r²SCAN predicts that Nb3Mo2Ru (P4/mmm, #123) (cell parameters taken from V3Mo2Ru) has a phonon contribution to the basal-plane electrical resistivity at 300 K of 6.754 μΩ cm, a phonon resistivity ρph parallel to c at T = 300 K of 10.95 μΩ cm, a λe-ph of 0.377 and a mean free path of electrons at 300 K of 12.54 nm.
r²SCAN gives Zr3HfAl8 (P3m1, #156) (remark: doubtful) a phonon contribution to the basal-plane electrical resistivity at 300 K of 39.15 μΩ cm, a phonon resistivity ρph parallel to c at T = 300 K of 31.73 μΩ cm, a λe-ph of 0.138 and a mean free path of electrons at 300 K of 12.89 nm.